Formula  Method  Remark  Result
film of Al0.9Ge0.1O1.55 on GaN  r²SCAN with hybrid band edges  a learned potential made the glass; this method failed a lab check: barrier for electrons  conduction band offset (Al0.9Ge0.1O1.55 relative to GaN) 2.622 eV
ZnO (10-10)/PdAs2 interface  r²SCAN with HSE06 band edges  this method failed its lab check  barrier height Φ_Bn -0.04 eV; barrier height Φ_Bp 2.54 eV
cubic Ag (110) on top of hexagonal MnTe (0001)  r²SCAN+rVV10 with HSE06 band edges  this method failed a lab check: a barrier's change between two metals on one substrate  barrier height Φ_Bn 0.946 eV; barrier height Φ_Bp 0.119 eV
Cd2SeTe (110)/Ta interface  r²SCAN with HSE06 band edges  this method failed a lab check: a barrier's change between two contacts on one III–V crystal; this method failed a lab check: a barrier's change between two nitrides or other such compounds on Si or Ge  barrier height Φ_Bn -0.36 eV; barrier height Φ_Bp 1.45 eV
Ga2AsSb (001)/Zr5Si3 interface  r²SCAN with HSE06 band edges  this method failed a lab check: a barrier's change between two contacts on one III–V crystal; this method failed a lab check: a barrier's change between two nitrides or other such compounds on Si or Ge  barrier height Φ_Bn 0.10 eV; barrier height Φ_Bp 0.31 eV
cubic Ag (100) on top of tetragonal FeF2 (001)  r²SCAN+rVV10 with HSE06 band edges  this method failed a lab check: a barrier's change between two metals on one substrate  barrier height Φ_Bn 1.98 eV; barrier height Φ_Bp 1.73 eV
Si (110)/Ti3AlC2 interface  r²SCAN with HSE06 band edges  this method failed its lab check  barrier height Φ_Bn 0.32 eV; barrier height Φ_Bp 0.79 eV
GaN (0001)/Ta2Si interface  r²SCAN with HSE06 band edges  this method failed its lab check  barrier height Φ_Bn 0.37 eV; barrier height Φ_Bp 2.79 eV